{"formula": "kyanite (Al2SiO5)", "sg": "P-1", "case": "magnesium interstitial", "xc": "the study of a defect (r²SCAN, against HSE06's band edges)", "defect's formation energy in mid-gap, under the growth that favours it [eV]": 2.32, "interstitial's formation energy in mid-gap, from its element [eV]": 0.63}
{"formula": "Mg2C3", "sg": "C2/m", "case": "interstitial H", "xc": "the study of a defect (r²SCAN, against HSE06's band edges, with one trapped carrier's self-interaction removed)", "defect's formation energy in mid-gap, under the growth that favours it [eV]": 1.69}
{"formula": "Bi2Ba2O5", "sg": "P21/c", "case": "fluorine interstitial", "xc": "the study of a defect (r²SCAN, against HSE06's band edges)", "defect's formation energy in mid-gap, under the growth that favours it [eV]": 1.13, "interstitial's formation energy in mid-gap, from its element [eV]": -2.70}